Calculated properties

Li4GaAl3O8 [C2] / r2SCAN meta-GGA / unit-cell volume: 338.6 Å³ / number of formula units Z: 2 / volume per atom: 10.58 Å³
Au2MoW2Si5 [Pmmn] / r2SCAN meta-GGA / unit-cell volume: 580.4 Å³ / number of atoms in the cell: 40
Ir4SiGe3 [Cm] / GGA-PBEsol / unit-cell volume: 251.5 Å³ / number of formula units Z: 2
Nb2ScLaO8 [Cm] / GGA-PBEsol / unit-cell volume (24 atoms): 317.3 Å³
PdCo3 [C2/m] / EAM (force field) / unit-cell volume: 98.16 Å³ / number of formula units Z: 2 / volume per atom: 12.27 Å³
NbRb2Br2I4 [C2/m] / GGA-PBEsol / unit-cell volume (Z = 2): 662.1 Å³ / volume per atom: 36.78 Å³
YEu2Ge3Si2 [Fdd2] / PBE+U / unit-cell volume: 1511 Å³ / number of formula units Z: 8
Bi2NiZr6 [P-62m] / HSE06 hybrid DFT / unit-cell volume: 197.2 Å³ / number of formula units Z: 1
Ba2NaBrO6 [Fm-3m] / r2SCAN meta-GGA / unit-cell volume: 549.2 Å³ / number of atoms in the cell: 40 / volume per atom: 13.73 Å³
La3Cu4Ga4 [I-43m] / GGA-PBEsol / unit-cell volume: 428.0 Å³ / number of atoms in the cell: 22 / volume per atom: 19.46 Å³
NiCrHf2 [P4/mmm] / r2SCAN meta-GGA / unit-cell volume (4 atoms): 65.52 Å³ / volume per atom: 16.38 Å³
CrBO4 [I-4] / r2SCAN+rVV10 / unit-cell volume (12 atoms): 142.4 Å³
CO2 (carbon dioxide) [P4_2/mnm] / DFT-LDA / unit-cell volume: 49.43 Å³ / number of formula units Z: 2 / volume per atom: 8.238 Å³
C14 Al2Hf [P6_3/mmc] / PET-MAD-S 1.6 (machine-learned potential) / unit-cell volume: 203.6 Å³ / number of formula units Z: 4
ReCsCl6 [R-3] / r2SCAN meta-GGA / unit-cell volume (hexagonal axes, 24 atoms): 688.8 Å³ / volume per atom: 28.70 Å³
CoCaNaH6 [F-43m] / r2SCAN meta-GGA / unit-cell volume (36 atoms): 334.8 Å³
Ni3CoScMg [R3m] / r2SCAN+rVV10 / unit-cell volume (hexagonal axes, 18 atoms): 236.4 Å³
SnSr2S3 [C2/c] / GGA-PBEsol / unit-cell volume (24 atoms): 623.2 Å³
SnInZr4N2 [P-6m2] / WC / unit-cell volume (Z = 1): 137.0 Å³ / volume per atom: 17.12 Å³
PtMo [Amm2] / r2SCAN meta-GGA / unit-cell volume: 182.6 Å³ / number of formula units Z: 6
ordered CuAlTe1.5S0.5 [C2] / r2SCAN meta-GGA / unit-cell volume (16 atoms): 397.8 Å³
CuLaS2 [P3m1] / PET-OMAD-S (machine-learned potential) / unit-cell volume (Z = 1): 86.42 Å³
TaNb2O6 [P42/mnm] / r2SCAN meta-GGA / unit-cell volume (18 atoms): 213.8 Å³ / volume per atom: 11.88 Å³
TiCaTeO6 [Pna2_1] / r2SCAN meta-GGA / unit-cell volume (36 atoms): 424.8 Å³
SrAg6Zn2 [P4/mmm] / r2SCAN meta-GGA / unit-cell volume (Z = 1): 174.7 Å³ / volume per atom: 19.41 Å³
TiCoCuAl [P4mm] / GGA-PBE / unit-cell volume: 52.54 Å³ / number of formula units Z: 1
K4Ge3Te6 [C2] / r2SCAN meta-GGA / unit-cell volume: 929.0 Å³ / number of atoms in the cell: 26 / volume per atom: 35.73 Å³
rutile-type rhodium dioxide / GGA-PBEsol / unit-cell volume (6 atoms): 61.83 Å³ / volume per atom: 10.30 Å³
ZrLiCsF6 [P312] / r2SCAN meta-GGA / unit-cell volume (Z = 1): 167.7 Å³
TlUSe2F [P21/m] / r2SCAN+rVV10 / unit-cell volume: 280.5 Å³ / number of atoms in the cell: 10 / volume per atom: 28.05 Å³
TiN (titanium nitride) / HSE06 hybrid DFT / unit-cell volume: 74.44 Å³ / number of atoms in the cell: 8 / volume per atom: 9.305 Å³
MoS3 (molybdenum trisulfide) [Pbcn] / HSE06 hybrid DFT (remark: doubtful: it relaxed to a cell whose proportions differ from the given one's by over 8%) / unit-cell volume (32 atoms): 853.4 Å³ / volume per atom: 26.67 Å³